First-principles data

Q: What does SevenNet-0 (machine-learned potential) give for MgPtH4 (Immm) (remark: doubtful: it relaxed to a cell whose proportions differ from the given one's by over 8%)?
A: The cell volume V is 136.0 Å³ and the number of formula units Z is 2.

Task: estimate the MACE-MPA-0 (machine-learned potential) result for InSb3Se6 (P21/m).
Answer: conventional cell volume (Z = 2) 611.3 Å³